RDP (rubidium dihydrogen phosphate) [I-42d] by revPBE+D3 -> unit cell volume (32 atoms) 423.0 Å³
As4HLa5 [I4/m] by DFT (r2SCAN) -> unit cell volume 569.6 Å³, number of formula units Z 2